With DFT (r2SCAN), we obtain for ZnCdO2 (space group P3m1, trigonal) a Bader partial charge averaged over Cd sites of 1.19 e, a Bader partial charge averaged over Zn sites of 1.28 e and a Bader partial charge averaged over O sites of -1.24 e.
Calculations on CaLaNi4In2 (space group Pmm2) with DFT (r2SCAN) yield a Bader partial charge averaged over Ca sites of 1.33 e, a Bader partial charge averaged over La sites of 1.29 e, a Bader partial charge averaged over Ni sites of -0.45 e and a Bader partial charge averaged over In sites of -0.40 e.
With DFT (r2SCAN), we obtain for TlSbS2O8 (space group P-3, trigonal) a Bader partial charge averaged over Tl sites of 0.89 e, a Bader partial charge averaged over Sb sites of 2.21 e, a Bader partial charge averaged over S sites of 4.05 e and a Bader partial charge averaged over O sites of -1.40 e.
Calculations on Na2CuPt2O6 (space group C2/m) with r²SCAN+U yield a Bader partial charge averaged over Na sites of 0.88 e, a Bader partial charge averaged over Cu sites of 1.20 e, a Bader partial charge averaged over Pt sites of 1.55 e and a Bader partial charge averaged over O sites of -1.01 e.